DFT results

Formula, Symmetry, Method, Remark, Formation energy from the elements [eV atom⁻¹]
Ti₅Pt₄Au, "P4/mmm, #123", r2SCAN+rVV10, -, -0.9
LaTe3, Cmcm, RPBE, it relaxed far from the starting structure, -1.1
AuCu₄In, "F4̄3m, #216", DFT-PBEsol, -, 0.0
Y2HfIr4Si3, P-4m2, DFT-r2SCAN, -, -1.1
CsRbMg₂Bi₂, "P4mm, #99", DFT-HSE06, -, -0.6
CaCd₂F₆, "P4₂/mnm, #136", DFT-r2SCAN, -, -3.0
MgTaPt₂, "P4/mmm, #123", OFR2, -, -0.8
SmPdSi, "Pnma, #62", DFT-r2SCAN, -, -1.0
Ni₄Ge₃As, "Pm, #6", DFT-PBEsol, -, -0.4